Calculated properties

| compound | symmetry | functional | remark | energy of mixing from LiF and CsF in the Fm-3m structure [meV/atom] |
|---|---|---|---|---|
| ordered Cs0.25Li0.75F | Pm-3m, No. 221 | optB88-vdW | doubtful: the cell and its end members may not have kept one structure | 631.6 |